HSE06 gives Zn2MoO4(SeO3) (P21, monoclinic) an electronic part of the relative permittivity (εel) of 3.37, a real part of the refractive index of 1.84, an optical anisotropy Δn of 0.025, an optical reflectivity at photon energies below Eg of 0.087 and an αe of 16.1 Å³ per formula unit.
In experiments on MnSe (Fm-3m), the refractive index is 2.83 (extrapolated to infinite wavelength). In experiments on MnSe (α, Fm-3m), the electronic permittivity is 8 (between 0.1 and 1.0 eV, infrared reflectivity dispersion analysis). HSE06 gives γ-manganese(II) selenide an electronic part of the relative permittivity (εel) of 5.34, a real part of the refractive index of 2.31, an optical anisotropy Δn of 0.028, an optical reflectivity at photon energies below Eg of 0.157 and an αe of 7.06 Å³ per formula unit.